First-principles data

Formula, Space group, System, Functional, Single-atom nickel binding energy in the host [eV], ΔV_rel(Ni_i) [Å3], Ni-induced change in net cell magnetic moment (one atom added) [μB]
orthorhombic IrOs2Mo, "Cmcm, #63", nickel in an interstitial position, r²SCAN, -4.70, 22.0, 0.00